We ran r2SCAN on Sn3GaRh4Sr2 [P-4m2] and found that its hyperbolic spectral bandwidth Δ(ħω) is 0.00 eV and its mean interband ε″ (800–2500 nm) is 42.
We ran r2SCAN on Sn5Ca [Cmmm] and found that its hyperbolic spectral bandwidth Δ(ħω) is 0.00 eV and its mean interband ε″ (800–2500 nm) is 74.
When Cu3Y2La [P4/mmm] is calculated with r2SCAN, the hyperbolic spectral bandwidth Δ(ħω) is 0.00 eV and the mean interband ε″ (800–2500 nm) is 30.
When Y5SiS5 [C2/m] is calculated with r2SCAN, the hyperbolic spectral bandwidth Δ(ħω) is 0.14 eV and the mean interband ε″ (800–2500 nm) is 2.0.
We ran r2SCAN on GaIn3La4 [P4/mmm] and found that its hyperbolic spectral bandwidth Δ(ħω) is 0.00 eV and its mean interband ε″ (800–2500 nm) is 41.
When Pt3Au7 [C2/m] is calculated with r2SCAN, the hyperbolic spectral bandwidth Δ(ħω) is 0.00 eV and the mean interband ε″ (800–2500 nm) is 36.
When Zn4Ni5Co [P4/mmm] is calculated with r2SCAN, the hyperbolic spectral bandwidth Δ(ħω) is 0.00 eV and the mean interband ε″ (800–2500 nm) is 41.
When α-ThSi2-type strontium disilicide is calculated with r2SCAN, the hyperbolic spectral bandwidth Δ(ħω) is 0.00 eV and the mean interband ε″ (800–2500 nm) is 32.
We ran r2SCAN on PdNi2Te2 [C2/c] and found that its hyperbolic spectral bandwidth Δ(ħω) is 0.00 eV and its mean interband ε″ (800–2500 nm) is 34.
When MnW4Ta5 [P4/mmm] is calculated with r2SCAN, the hyperbolic spectral bandwidth Δ(ħω) is 0.00 eV and the mean interband ε″ (800–2500 nm) is 32.
We ran r2SCAN on SrCa2Ir [Pnma] and found that its hyperbolic spectral bandwidth Δ(ħω) is 0.00 eV and its mean interband ε″ (800–2500 nm) is 24.
When InAu4Ca3 [R-3m] is calculated with r2SCAN, the hyperbolic spectral bandwidth Δ(ħω) is 0.00 eV and the mean interband ε″ (800–2500 nm) is 41.